Computed values

- Pd₂HfSr in P4/mmm: GGA-PBEsol unit cell volume 84.71 Å³, number of formula units Z 1
- In₇Fe₂Y₃ in R-3m: GGA-PBE unit cell volume (hexagonal axes, 36 atoms) 835.9 Å³
- KIn(CO3)2 in R-3: HSE06 hybrid DFT unit cell volume (hexagonal axes) 401.1 Å³, number of formula units Z 3
- Mo₂Sn₂S₇Se in P3m1: rev-vdW-DF2 unit cell volume 246.5 Å³, number of formula units Z 1, volume per atom 20.54 Å³
- CaRhPtGa2 in P4/nmm: MACE-MPA-0 (machine-learned potential) unit cell volume (10 atoms) 189.1 Å³, volume per atom 18.91 Å³
- CsHSe in P2₁/m: PBEsol+D4 unit cell volume (Z = 2) 187.0 Å³
- Ti₃Al₂O₅ in P-1: r2SCAN+U unit cell volume (60 atoms) 643.2 Å³
- Ga₃AlPt₂Rh₄Ir₂Mn₄ in Fmm2: GGA-PBEsol unit cell volume 872.5 Å³, number of atoms in the cell 64
- PbO-type FeSe: r2SCAN+rVV10 (remark: doubtful: the cells may be in different spin or electronic states, so their differences needn't come from the stated change) unit cell volume 72.47 Å³, number of atoms in the cell 4
- Cd₅S₃SeTe in R3m: PET-OMat-S (machine-learned potential) unit cell volume (hexagonal axes) 862.9 Å³, number of formula units Z 3, volume per atom 28.76 Å³
- Ir₂Ti₆CoSr₇O₂₄ in P1: HSE06 hybrid DFT unit cell volume (Z = 1) 475.2 Å³
- β-CoAl: GGA-PBE unit cell volume (Z = 1) 23.35 Å³
- double perovskite La₂MgGeO₆: DFT-LDA unit cell volume (hexagonal axes) 341.6 Å³, number of atoms in the cell 30, volume per atom 11.39 Å³
- Pt₉Ca₂Sr in R-3m: MACE-MPA-0 (machine-learned potential) unit cell volume (hexagonal axes, Z = 3) 685.2 Å³
- La₃Te₂S in P-3m1: SCAN+rVV10 unit cell volume (6 atoms) 184.3 Å³, volume per atom 30.72 Å³
- InGaPAs in P3m1: DFT-LDA unit cell volume 94.84 Å³, number of formula units Z 1
- ZnCdCaS₃ in Cm: GGA-PBEsol unit cell volume (12 atoms) 291.9 Å³, volume per atom 24.33 Å³
- Ca₂PH in P4/nmm: PET-OMat-S (machine-learned potential) unit cell volume (Z = 2) 152.9 Å³, volume per atom 19.11 Å³
- CsCl-type CoSi in Pm-3m: GGA-PBE unit cell volume (2 atoms) 21.55 Å³
- cubic perovskite ZnKF₃: GGA-PBE unit cell volume 70.06 Å³, number of atoms in the cell 5, volume per atom 14.01 Å³
- AlIn₃Y₂N₆ in Cm: revTPSS unit cell volume 308.0 Å³, number of formula units Z 2
- Be₂Si₂PBi₃ in C2: GGA-PBEsol unit cell volume (16 atoms) 379.7 Å³
- Ga₂SiSe in I-42d: r2SCAN+rVV10 unit cell volume 366.6 Å³, number of formula units Z 4
- Pb2SnZr3O9 in Cmmm: GGA-PBEsol unit cell volume (Z = 2) 425.8 Å³